triclinic CaSi2O5, Al interstitial defect by r2SCAN, against HSE06's band edges => deepest defect transition level, from the nearer of the VBM and CBM 3.23 eV
TiS3 (P21/m), interstitial H by r2SCAN+rVV10, against HSE06's band edges => deepest defect transition level, from the nearer of the VBM and CBM 0.46 eV, depth of the donor charge transition level from the CBM 0.46 eV, acceptor level above the VBM 0.62 eV, formation energy of H_i⁺ at the VBM 0.91 eV